Computed values

Q: What does HSE06 hybrid DFT give for O4 Ta1 Tl3 (#31)?
A: The calculated minimum direct band gap is 3.63 eV, the ρ_calc is 7.14 g/cm³ and the ΔE vs. competing phases is 33 meV per atom.

Task: estimate the HSE06 hybrid DFT result for Cs1 Cu3 K2 P2 (#166).
Answer: calculated minimum direct band gap 1.99 eV

Task: estimate the HSE06 hybrid DFT result for Ga1 O6 Sb1 Sn1 (#149).
Answer: calculated minimum direct band gap 2.89 eV, ρ_calc 6.78 g/cm³ and ΔE vs. competing phases 153 meV per atom

Q: What does HSE06 hybrid DFT give for tungsten oxytribromide (#2)?
A: The calculated minimum direct band gap is 1.16 eV.